Computed values

At the HSE06 hybrid DFT level, Sr$_{3}$Ga$_{3}$Sn$_{2}$TaO$_{14}$ (#150) shows a volume of the conventional unit cell of 328.9 Å³ and a number of formula units Z of 1. According to DFT-LDA, cadmium selenogallate (CdGa$_{2}$Se$_{4}$) (#111) has a volume of the conventional unit cell of 172.4 Å³ and a number of formula units Z of 1. At the r2SCAN meta-GGA level, BaMnSn (P4/nmm) shows a volume of the conventional unit cell of 187.4 Å³ and a number of atoms in the cell of 6. At the DFT-LDA level, WPdGe (P-62m) shows a volume of the conventional unit cell of 131.8 Å³ and a number of atoms in the cell of 9. According to HSE06 hybrid DFT, Co4Ta2Si3Ge (Amm2) has a volume of the conventional unit cell (20 atoms) of 251.8 Å³ and a volume per atom of 12.59 Å³. At the MACE-MPA-0 (machine-learned potential) level, MnFe2Co (Pmmm) shows a volume of the conventional unit cell of 46.48 Å³ and a number of formula units Z of 1. According to DFT (PBEsol), BaBiS$_{3}$ (#221) has a volume of the conventional unit cell of 138.7 Å³ and a number of formula units Z of 1. According to HSE06 hybrid DFT, CaAl$_{2}$SiSn (#156) has a volume of the conventional unit cell of 117.9 Å³ and a number of formula units Z of 1.